Computed values

At the r2SCAN with spin–orbit coupling level, VLa3N5 (I4/mcm) shows a spin magnetization of 0.08 T.